DFT results

Task: estimate the r²SCAN+rVV10 result for SrY2Se4 [Cmcm].
Answer: bulk over shear modulus 1.98, longitudinal sound speed 4.45 km/s, transverse sound speed 2.44 km/s, mean sound speed 2.72 km/s, Debye temperature 268 K and minimum lattice thermal conductivity 0.57 W/(m K)

Q: What does r²SCAN give for TaMnNi intermetallic [Imma, #74] (remark: metallic, and in good metals electrons carry most of the heat)?
A: The bulk over shear modulus is 1.59, the longitudinal sound speed is 5.29 km/s, the transverse sound speed is 3.09 km/s, the mean sound speed is 3.43 km/s, the Debye temperature is 430 K and the minimum lattice thermal conductivity is 1.1 W/(m K).

Q: What does r²SCAN+U give for MnCr3(PO4)6 [P1, #1]?
A: The bulk over shear modulus is 1.35, the longitudinal sound speed is 6.45 km/s, the transverse sound speed is 3.94 km/s, the mean sound speed is 4.35 km/s, the Debye temperature is 564 K and the minimum lattice thermal conductivity is 1.5 W/(m K).

Q: What does r²SCAN give for LaBiO2Se [P21/m]?
A: The bulk over shear modulus is 4.56, the longitudinal sound speed is 3.75 km/s, the transverse sound speed is 1.54 km/s, the mean sound speed is 1.75 km/s, the Debye temperature is 188 K and the minimum lattice thermal conductivity is 0.50 W/(m K).

Task: estimate the r²SCAN result for Ag2Ga2GeO6 [C2/m].
Answer: bulk over shear modulus 3.35, longitudinal sound speed 5.27 km/s, transverse sound speed 2.44 km/s, mean sound speed 2.74 km/s, Debye temperature 351 K and minimum lattice thermal conductivity 1.0 W/(m K)

Task: estimate the r²SCAN result for MnFe6Al5 intermetallic [Cmmm, #65] (remark: metallic, and in good metals electrons carry most of the heat).
Answer: bulk over shear modulus 1.70, longitudinal sound speed 5.54 km/s, transverse sound speed 3.18 km/s, mean sound speed 3.54 km/s, Debye temperature 453 K and minimum lattice thermal conductivity 1.2 W/(m K)

Task: estimate the r²SCAN result for CoNi intermetallic [P-6m2, #187] (remark: metallic, and in good metals electrons carry most of the heat).
Answer: bulk over shear modulus 2.24, longitudinal sound speed 6.25 km/s, transverse sound speed 3.31 km/s, mean sound speed 3.70 km/s, Debye temperature 501 K and minimum lattice thermal conductivity 1.5 W/(m K)

Q: What does r²SCAN give for the barium tin fluoride Ba4SnF10 [I4/m, #87]?
A: The bulk over shear modulus is 2.67, the longitudinal sound speed is 4.39 km/s, the transverse sound speed is 2.19 km/s, the mean sound speed is 2.46 km/s, the Debye temperature is 274 K and the minimum lattice thermal conductivity is 0.68 W/(m K).

Q: What does r²SCAN give for the magnesium hafnium titanium nitride Mg3Hf2TiN6 [C2/m, #12]?
A: The bulk over shear modulus is 1.34, the longitudinal sound speed is 7.46 km/s, the transverse sound speed is 4.56 km/s, the mean sound speed is 5.04 km/s, the Debye temperature is 680 K and the minimum lattice thermal conductivity is 1.9 W/(m K).

Q: What does r²SCAN give for YCu3Au2 intermetallic [P6/mmm, #191] (remark: metallic, and in good metals electrons carry most of the heat)?
A: The bulk over shear modulus is 2.79, the longitudinal sound speed is 4.15 km/s, the transverse sound speed is 2.05 km/s, the mean sound speed is 2.30 km/s, the Debye temperature is 267 K and the minimum lattice thermal conductivity is 0.70 W/(m K).

Task: estimate the r²SCAN result for BaY2ZnS5 [I4/mcm].
Answer: bulk over shear modulus 1.85, longitudinal sound speed 5.24 km/s, transverse sound speed 2.94 km/s, mean sound speed 3.27 km/s, Debye temperature 346 K and minimum lattice thermal conductivity 0.78 W/(m K)

Q: What does r²SCAN give for Pt2Bi intermetallic [C2/m, #12] (remark: metallic, and in good metals electrons carry most of the heat)?
A: The bulk over shear modulus is 4.05, the longitudinal sound speed is 2.54 km/s, the transverse sound speed is 1.09 km/s, the mean sound speed is 1.24 km/s, the Debye temperature is 133 K and the minimum lattice thermal conductivity is 0.35 W/(m K).

Q: What does r²SCAN+rVV10 give for anti-Th3P4-type Gd4Sb3 (remark: metallic, and in good metals electrons carry most of the heat)?
A: The bulk over shear modulus is 1.86, the longitudinal sound speed is 3.79 km/s, the transverse sound speed is 2.12 km/s, the mean sound speed is 2.36 km/s, the Debye temperature is 230 K and the minimum lattice thermal conductivity is 0.48 W/(m K).

Q: What does r²SCAN+rVV10 give for Sr8Sb5Te [I-4, #82] (remark: metallic, and in good metals electrons carry most of the heat)?
A: The bulk over shear modulus is 1.75, the longitudinal sound speed is 3.63 km/s, the transverse sound speed is 2.07 km/s, the mean sound speed is 2.30 km/s, the Debye temperature is 209 K and the minimum lattice thermal conductivity is 0.40 W/(m K).

Task: estimate the r²SCAN result for the hafnium germanide HfGe [Pnma, #62] (remark: metallic, and in good metals electrons carry most of the heat).
Answer: bulk over shear modulus 1.89, longitudinal sound speed 4.51 km/s, transverse sound speed 2.51 km/s, mean sound speed 2.80 km/s, Debye temperature 317 K and minimum lattice thermal conductivity 0.77 W/(m K)

Q: What does r²SCAN give for SrRhPdGa2 intermetallic [P4/nmm, #129] (remark: metallic, and in good metals electrons carry most of the heat)?
A: The bulk over shear modulus is 5.25, the longitudinal sound speed is 4.05 km/s, the transverse sound speed is 1.58 km/s, the mean sound speed is 1.79 km/s, the Debye temperature is 198 K and the minimum lattice thermal conductivity is 0.56 W/(m K).

Task: estimate the r²SCAN result for the palladium gold boride Pd12AuB4 [Im-3, #204] (remark: metallic, and in good metals electrons carry most of the heat).
Answer: bulk over shear modulus 5.90, longitudinal sound speed 4.34 km/s, transverse sound speed 1.61 km/s, mean sound speed 1.83 km/s, Debye temperature 227 K and minimum lattice thermal conductivity 0.73 W/(m K)

Task: estimate the r²SCAN result for BaSrAgGe3 [Fmmm] (remark: metallic, and in good metals electrons carry most of the heat).
Answer: bulk over shear modulus 1.45, longitudinal sound speed 4.19 km/s, transverse sound speed 2.51 km/s, mean sound speed 2.78 km/s, Debye temperature 276 K and minimum lattice thermal conductivity 0.57 W/(m K)

Task: estimate the r²SCAN result for the niobium nickel carbide Nb3NiC [Cmcm, #63] (remark: metallic, and in good metals electrons carry most of the heat).
Answer: bulk over shear modulus 2.36, longitudinal sound speed 6.56 km/s, transverse sound speed 3.41 km/s, mean sound speed 3.82 km/s, Debye temperature 470 K and minimum lattice thermal conductivity 1.3 W/(m K)

Q: What does r²SCAN give for Ti3NiIr2Ga2Al [Amm2, #38] (remark: metallic, and in good metals electrons carry most of the heat)?
A: The bulk over shear modulus is 1.95, the longitudinal sound speed is 5.75 km/s, the transverse sound speed is 3.17 km/s, the mean sound speed is 3.54 km/s, the Debye temperature is 431 K and the minimum lattice thermal conductivity is 1.1 W/(m K).

Q: What does r²SCAN give for Ag9Ge2O8(NO3) [P1, #1]?
A: The bulk over shear modulus is 5.35, the longitudinal sound speed is 3.70 km/s, the transverse sound speed is 1.43 km/s, the mean sound speed is 1.62 km/s, the Debye temperature is 199 K and the minimum lattice thermal conductivity is 0.62 W/(m K).

Task: estimate the r²SCAN result for Ag6ZnGa8 intermetallic [R-3, #148] (remark: metallic, and in good metals electrons carry most of the heat).
Answer: bulk over shear modulus 4.93, longitudinal sound speed 3.43 km/s, transverse sound speed 1.37 km/s, mean sound speed 1.55 km/s, Debye temperature 177 K and minimum lattice thermal conductivity 0.50 W/(m K)

Q: What does r²SCAN give for the copper chromium zirconium sulfide CuCrZrS4 [P2/m, #10]?
A: The bulk over shear modulus is 2.26, the longitudinal sound speed is 5.18 km/s, the transverse sound speed is 2.73 km/s, the mean sound speed is 3.05 km/s, the Debye temperature is 345 K and the minimum lattice thermal conductivity is 0.85 W/(m K).

Q: What does r²SCAN+rVV10 give for Te2O3F2 [P-1, #2]?
A: The bulk over shear modulus is 1.38, the longitudinal sound speed is 3.43 km/s, the transverse sound speed is 2.08 km/s, the mean sound speed is 2.30 km/s, the Debye temperature is 283 K and the minimum lattice thermal conductivity is 0.72 W/(m K).